First-principles data

## MgHBr (space group Pbca)
r²SCAN+rVV10 shifted to the HSE06 gap results
long-wavelength index of refraction: 1.85
high-frequency dielectric constant: 3.42
RI at 589 nm: 1.89
birefringence Δn at long wavelengths: 0.020
double refraction for 589 nm light: 0.022
Abbe number: 31

## Co(O2)F2 (space group P2/c)
r²SCAN+U+rVV10 shifted to the HSE06 gap results
long-wavelength index of refraction: 1.48
high-frequency dielectric constant: 2.19
RI at 589 nm: 1.50
birefringence Δn at long wavelengths: 0.090
double refraction for 589 nm light: 0.088
Abbe number: 42